Computed values

Within r²SCAN, AgCu2AsS4 (space group Pmn21, No. 31) is found to have a DOS effective mass of electrons mde of 0.14 m0, a valence-band DOS effective mass of 1.87 m0, a minimum energy separation to the next conduction band for states near the CBM of 0.35 eV, a m*e along the lightest axis of 0.14 m0, an electron effective mass in the heaviest direction of 0.17 m0 and an energy separation between the CBM and the opposite-spin conduction band edge of 0.00 eV.